Calculated properties

AgCu2MnS4 in I-42m was studied in DFT (r2SCAN), where its heat capacity at constant volume (50 K) equals 62.4 J/(mol K), its heat capacity at constant volume (100 K) equals 115.2 J/(mol K), its heat capacity at constant volume (200 K) equals 167.2 J/(mol K), its heat capacity at constant volume (298 K) equals 183.2 J/(mol K), its heat capacity at constant volume (600 K) equals 195.2 J/(mol K) and its heat capacity at constant volume (1000 K) equals 197.6 J/(mol K).
ZrCoGa in P-62m was studied in r²SCAN, quasi-harmonic to first order, at constant pressure, with the electrons' part, if any, where its r2SCAN-calculated heat capacity Cp at room temperature equals 72.6 J/(mol K).
Within DFT (r2SCAN), BaMgRhAl2 in P4/mmm is found to have a ΔE_hull of 84 meV per atom, an E_coh per atom of 3.78 eV/atom, a N(EF) of 0.36 per eV per atom, a bare Sommerfeld coefficient of 4.25 mJ/(mol K²) and a ρ of 4.48 g/cm3.
Sc3CoC4 in Immm was studied in DFT (r2SCAN), where its ΔE_hull equals 0.0 meV per atom, its E_coh per atom equals 6.44 eV/atom, its N(EF) equals 0.26 per eV per atom, its bare Sommerfeld coefficient equals 4.80 mJ/(mol K²) and its ρ equals 4.54 g/cm3. As measured, it has a Sommerfeld coefficient of 5.704 mJ/(mol K²) (specific heat).
Within PBEsol+DMFT, Ba2Ag2Pd2Sb3 in I-4m2 is found to have a γel of 3.087 mJ/(mol K²).
Within DFT (r2SCAN), gadolinium vanadate (GdVO4) in P4/nbm is found to have an entropy of lattice vibrations at 50 K of 7.2 J/(mol K), an entropy of lattice vibrations at 100 K of 28.8 J/(mol K), an entropy of lattice vibrations at 200 K of 76.2 J/(mol K), an entropy of lattice vibrations at 298 K of 116.4 J/(mol K), an entropy of lattice vibrations at 600 K of 204.6 J/(mol K) and an entropy of lattice vibrations at 1000 K of 277.2 J/(mol K).
La4BiSbAs2 in P2/m was studied in r²SCAN+rVV10, where its ΔE_hull equals 20 meV per atom, its E_coh per atom equals 5.15 eV/atom, its N(EF) equals 0.06 per eV per atom, its bare Sommerfeld coefficient equals 1.20 mJ/(mol K²), its ρ equals 6.65 g/cm3 and its SOC-corrected formation energy equals -1.606 eV/atom.
Within DFT (r2SCAN), YAl3Ge3 in R-3 is found to have a ΔE_hull of 0.0 meV per atom, an E_coh per atom of 4.14 eV/atom, a N(EF) of 0.11 per eV per atom, a bare Sommerfeld coefficient of 1.82 mJ/(mol K²) and a ρ of 4.20 g/cm3.
Within DFT (r2SCAN), Co2NiRhAl4 in R-3m is found to have a ΔE_hull of 13 meV per atom, an E_coh per atom of 4.96 eV/atom, a N(EF) of 0.21 per eV per atom, a bare Sommerfeld coefficient of 3.92 mJ/(mol K²) and a ρ of 6.61 g/cm3.
CuMgRhO4 in Imma was studied in DFT (r2SCAN), where its entropy of lattice vibrations at 50 K equals 4.2 J/(mol K), its entropy of lattice vibrations at 100 K equals 20.3 J/(mol K), its entropy of lattice vibrations at 200 K equals 67.9 J/(mol K), its entropy of lattice vibrations at 298 K equals 114.8 J/(mol K), its entropy of lattice vibrations at 600 K equals 218.4 J/(mol K) and its entropy of lattice vibrations at 1000 K equals 303.8 J/(mol K).
TiRuRhIr in Pmmm was studied in DFT (r2SCAN), where its ΔE_hull equals 65 meV per atom, its E_coh per atom equals 6.45 eV/atom, its N(EF) equals 1.04 per eV per atom, its bare Sommerfeld coefficient equals 9.84 mJ/(mol K²), its ρ equals 13.1 g/cm3 and its SOC-corrected formation energy equals -0.563 eV/atom.
Ca4P2O in I4/mmm was studied in DFT (r2SCAN), where its heat capacity at constant volume (50 K) equals 37.1 J/(mol K), its heat capacity at constant volume (100 K) equals 93.1 J/(mol K), its heat capacity at constant volume (200 K) equals 141.4 J/(mol K), its heat capacity at constant volume (298 K) equals 157.5 J/(mol K), its heat capacity at constant volume (600 K) equals 170.1 J/(mol K) and its heat capacity at constant volume (1000 K) equals 172.9 J/(mol K).